Computed values

BaAl2H2 (P-3m1, no. 164) was studied in mBEEF, where its volume of the conventional unit cell equals 94.71 Å³ and its number of atoms in the cell equals 5.
Within PET-OMat-S (machine-learned potential), Sc2SbFeO6 (Cm, no. 8) is found to have a volume of the conventional unit cell of 332.1 Å³ and a number of atoms in the cell of 20.